Simulation summary

When Pt4NiAl2Co3 in Amm2 is calculated with DFT-LDA (remark: another spin order may be lower), the net magnetic moment is 5.24 μB/formula unit.